DFT results

- C7H6ClNO4S (P-1): r2SCAN + spin-orbit coupling valence-band spin splitting Δv 0.00 meV, valence-band linear Rashba/Dresselhaus spin-splitting coefficient 0.00 eV Å, spin-orbit-induced spin splitting in the conduction band 0.00 meV, SOC-induced spin-splitting parameter α (conduction band) 0.00 eV Å
- Rb2HfSb2O6 (C2/m): r2SCAN + spin-orbit coupling valence-band spin splitting Δv 0.00 meV, valence-band linear Rashba/Dresselhaus spin-splitting coefficient 0.00 eV Å, spin-orbit-induced spin splitting in the conduction band 0.00 meV, SOC-induced spin-splitting parameter α (conduction band) 0.00 eV Å
- Rb2ZnSeS (P21/m): r2SCAN + spin-orbit coupling valence-band spin splitting Δv 0.00 meV, valence-band linear Rashba/Dresselhaus spin-splitting coefficient 0.00 eV Å, spin-orbit-induced spin splitting in the conduction band 0.00 meV, SOC-induced spin-splitting parameter α (conduction band) 0.00 eV Å
- KNaGeF6 (Pnma): r2SCAN + spin-orbit coupling valence-band spin splitting Δv 0.00 meV, valence-band linear Rashba/Dresselhaus spin-splitting coefficient 0.00 eV Å, spin-orbit-induced spin splitting in the conduction band 0.00 meV, SOC-induced spin-splitting parameter α (conduction band) 0.00 eV Å
- Sr4P2Te (Fd-3m): r2SCAN + spin-orbit coupling valence-band spin splitting Δv 0.00 meV, valence-band linear Rashba/Dresselhaus spin-splitting coefficient 0.00 eV Å, spin-orbit-induced spin splitting in the conduction band 0.00 meV, SOC-induced spin-splitting parameter α (conduction band) 0.00 eV Å
- NaSr2AcS4 (P2/m): r2SCAN + spin-orbit coupling valence-band spin splitting Δv 0.00 meV, valence-band linear Rashba/Dresselhaus spin-splitting coefficient 0.00 eV Å, spin-orbit-induced spin splitting in the conduction band 0.00 meV, SOC-induced spin-splitting parameter α (conduction band) 0.00 eV Å
- Mg2ZnO3 (P-3m1): r2SCAN + spin-orbit coupling valence-band spin splitting Δv 0.00 meV, valence-band linear Rashba/Dresselhaus spin-splitting coefficient 0.00 eV Å, spin-orbit-induced spin splitting in the conduction band 0.00 meV, SOC-induced spin-splitting parameter α (conduction band) 0.00 eV Å
- Y4GaSbS9 (Aea2): r2SCAN + spin-orbit coupling valence-band spin splitting Δv 29 meV, spin-orbit-induced spin splitting in the conduction band 13 meV, SOC-induced spin-splitting parameter α (conduction band) 0.17 eV Å